Simulation summary

Ni3RuIr3 (space group P63/m) by r²SCAN + SOC -> anisotropy field B_a 14 T, κ (magnetic hardness) 5.09, upper bound on (BH)_max 15 kJ/m³, spin part of the magnetisation 0.27 T